Simulation summary

Formula & Symmetry & Theory & Spin-orbit-corrected formation energy per atom [eV atom⁻¹] & Fermi-level DOS including spin-orbit effects [per eV per atom] \\
\hline
Cm$_2$Rh$_3$Cu & R$\bar{3}$m & r2SCAN & -0.622 & 0.79 \\